crystal & symmetry & method & remark & result & observed \\
\hline
Na$_{4}$OsO$_{5}$ & #79 & r2SCAN & - & energy above the convex hull 57 meV atom⁻¹; atomization energy per atom 4.22 eV/atom; calculated density 4.98 g cm⁻³; energy of formation including the spin-orbit interaction -1.557 eV/atom & - \\
CsRb2InI4 & P2/m & r²SCAN+rVV10 & - & energy above the convex hull 43 meV atom⁻¹; atomization energy per atom 2.76 eV/atom; calculated density 3.94 g cm⁻³; energy of formation including the spin-orbit interaction -1.378 eV/atom & - \\
PrOBr & #129 & r2SCAN & 4f levels left out & energy above the convex hull 0.0 meV atom⁻¹; calculated density 6.06 g cm⁻³ & - \\
C7H8O3S & P212121 & r²SCAN+rVV10 & - & energy above the convex hull 272 meV atom⁻¹; atomization energy per atom 4.70 eV/atom; calculated density 1.64 g cm⁻³ & - \\
Bi2CuSbO6 & P21/c & r2SCAN & - & energy above the convex hull 99 meV atom⁻¹; atomization energy per atom 4.02 eV/atom; calculated density 8.50 g cm⁻³; energy of formation including the spin-orbit interaction -1.117 eV/atom & - \\
MgNi$_{4}$O$_{8}$ & #166 & r²SCAN+U & - & energy above the convex hull 57 meV atom⁻¹; calculated density 4.81 g cm⁻³ & - \\
K2Mo(BO3)2 & P-1 & r²SCAN+U & - & energy above the convex hull 22 meV atom⁻¹; calculated density 3.57 g cm⁻³ & - \\
CaSeO$_{4}$·2H$_{2}$O & #15 & r²SCAN+rVV10 & - & energy above the convex hull 3 meV atom⁻¹; atomization energy per atom 4.08 eV/atom; calculated density 2.83 g cm⁻³ & density = 2.75 g/cm³ (298 K) \\
Rb$_{2}$TeS$_{4}$ & #12 & r²SCAN+rVV10 & - & energy above the convex hull 0.0 meV atom⁻¹; atomization energy per atom 3.11 eV/atom; calculated density 3.52 g cm⁻³; energy of formation including the spin-orbit interaction -0.754 eV/atom & - \\
Co$_{2}$P$_{2}$O$_{7}$ & #15 & r²SCAN+U & - & energy above the convex hull 9 meV atom⁻¹; calculated density 3.90 g cm⁻³ & - \\
TlPu$_{2}$O$_{6}$ & #149 & r²SCAN+U & - & energy above the convex hull 247 meV atom⁻¹; calculated density 9.85 g cm⁻³ & - \\
NaRuO$_{3}$ & #148 & r2SCAN & - & energy above the convex hull 0.0 meV atom⁻¹; atomization energy per atom 4.59 eV/atom; calculated density 4.66 g cm⁻³ & - \\
Cs$_{2}$Tl$_{2}$Se$_{3}$ & #12 & r²SCAN+rVV10 & - & energy above the convex hull 52 meV atom⁻¹; atomization energy per atom 2.90 eV/atom; calculated density 5.63 g cm⁻³; energy of formation including the spin-orbit interaction -0.825 eV/atom & - \\
Tl2TcBr2F4 & C2/m & r²SCAN+rVV10 & - & energy above the convex hull 46 meV atom⁻¹; atomization energy per atom 3.77 eV/atom; calculated density 6.51 g cm⁻³; energy of formation including the spin-orbit interaction -1.747 eV/atom & - \\
C$_{6}$H$_{4}$O$_{2}$NCl & #2 & r²SCAN+rVV10 & - & energy above the convex hull 287 meV atom⁻¹; atomization energy per atom 5.13 eV/atom; calculated density 1.76 g cm⁻³ & - \\
TlErSe$_{2}$ & #166 & r²SCAN+rVV10 & 4f levels left out & energy above the convex hull 0.0 meV atom⁻¹; calculated density 7.88 g cm⁻³; energy of formation including the spin-orbit interaction -1.566 eV/atom & TlErSe2 (monoclinic): density = 7.56 g/cm³ (X-ray) \\
EuHPO$_{4}$ & #14 & r2SCAN & - & energy above the convex hull 36 meV atom⁻¹; atomization energy per atom 5.29 eV/atom; calculated density 4.87 g cm⁻³ & - \\
CsMgNiCl$_{6}$ & #5 & r²SCAN+U+rVV10 & - & energy above the convex hull 121 meV atom⁻¹; calculated density 2.74 g cm⁻³ & - \\
FrGdTe$_{4}$ & #125 & r²SCAN+rVV10 & - & energy above the convex hull 0.0 meV atom⁻¹; calculated density 6.50 g cm⁻³; energy of formation including the spin-orbit interaction -1.098 eV/atom & - \\
Bi17W3O33 & P1 & r²SCAN+U & - & energy above the convex hull 53 meV atom⁻¹; calculated density 9.01 g cm⁻³ & - \\
KOsH$_{2}$Cl$_{8}$ & #2 & r²SCAN+rVV10 & - & energy above the convex hull 12 meV atom⁻¹; atomization energy per atom 3.02 eV/atom; calculated density 3.12 g cm⁻³; energy of formation including the spin-orbit interaction -0.965 eV/atom & - \\
K2CaThF8 & I-4m2 & r2SCAN & - & energy above the convex hull 35 meV atom⁻¹; atomization energy per atom 5.34 eV/atom; calculated density 4.34 g cm⁻³; energy of formation including the spin-orbit interaction -3.947 eV/atom & - \\
PuGeF6 & Fm-3m & r2SCAN & - & energy above the convex hull 225 meV atom⁻¹; atomization energy per atom 4.66 eV/atom; calculated density 4.29 g cm⁻³; energy of formation including the spin-orbit interaction -3.121 eV/atom & - \\
K$_{3}$MnZr$_{2}$Te$_{6}$ & #12 & r²SCAN+rVV10 & - & energy above the convex hull 28 meV atom⁻¹; atomization energy per atom 3.86 eV/atom; calculated density 4.89 g cm⁻³; energy of formation including the spin-orbit interaction -1.081 eV/atom & - \\
red-phase NaCoPO$_{4}$ & #14 & r²SCAN+U & - & energy above the convex hull 0.0 meV atom⁻¹; calculated density 3.71 g cm⁻³ & - \\
TlCu$_{2}$SnF$_{8}$ & #2 & r2SCAN & - & energy above the convex hull 79 meV atom⁻¹; atomization energy per atom 3.78 eV/atom; calculated density 5.47 g cm⁻³; energy of formation including the spin-orbit interaction -2.078 eV/atom & - \\
RaSeCl & #71 & r²SCAN+rVV10 & - & energy above the convex hull 39 meV atom⁻¹; atomization energy per atom 4.12 eV/atom; calculated density 5.22 g cm⁻³; energy of formation including the spin-orbit interaction -2.224 eV/atom & - \\
CsPdCr$_{2}$O$_{8}$ & #147 & r2SCAN & - & energy above the convex hull 18 meV atom⁻¹; atomization energy per atom 4.48 eV/atom; calculated density 3.99 g cm⁻³ & - \\
Ba$_{3}$SrCo$_{4}$O$_{12}$ & #25 & r²SCAN+U & - & energy above the convex hull 11 meV atom⁻¹; calculated density 5.95 g cm⁻³ & - \\
La$_{3}$TiO$_{6}$ & #36 & r²SCAN+U & - & energy above the convex hull 75 meV atom⁻¹; calculated density 5.76 g cm⁻³ & - \\
KEuBeF6 & P21/m & r2SCAN & - & energy above the convex hull 0.0 meV atom⁻¹; atomization energy per atom 5.01 eV/atom; calculated density 4.26 g cm⁻³ & - \\
SrVF$_{5}$ & #15 & r²SCAN+U & - & energy above the convex hull 21 meV atom⁻¹; calculated density 3.44 g cm⁻³ & - \\